First-principles data

| formula | symmetry | theory | result |
|---|---|---|---|
| La5BiS4 | I4/mmm | r2SCAN+rVV10 | cell volume 552.8 Å³; number of atoms in the cell 20 |
| La2PtLi | Pmc2_1 | PBEsol | unit-cell volume (Z = 2) 202.0 Å³; volume per atom 25.25 Å³ |
| ZrAg3 | P63/mmc | r2SCAN-L | conventional cell volume (8 atoms) 151.5 Å³ |
| Mg2Ta2O7 | C2/m | SG4 | cell volume (22 atoms) 298.5 Å³ |
| K2Pt4Se3S3 | Cm | PBE | cell volume V 607.0 Å³; number of formula units Z 2; volume per atom 25.29 Å³ |
| LiPd3H4 | Pm-3m | PBEsol | volume of the conventional unit cell (Z = 1) 64.48 Å³; volume per atom 8.060 Å³ |
| LuRu2Si2 | I4/mmm | SevenNet-0 (machine-learned potential) | unit cell volume 164.2 Å³; number of formula units Z 2 |
| Fe4CoB3 | Fmm2 | r2SCAN | cell volume V 570.9 Å³; number of atoms in the cell 64 |